[r²SCAN+rVV10] GeSb (R-3m): DOS(EF) (with SOC) = 0.09 per eV per atom
[r2SCAN] Ag1 Au1 Ba1 (No. 187): DOS(EF) (with SOC) = 0.34 per eV per atom
[r2SCAN] Ir2 Y3 Zn9 (No. 71): DOS(EF) (with SOC) = 0.57 per eV per atom, cohesive energy with SOC = 3.20 eV atom⁻¹
[r2SCAN] Ge13 P1 Pt1 Si17 (No. 6): DOS(EF) (with SOC) = 0.07 per eV per atom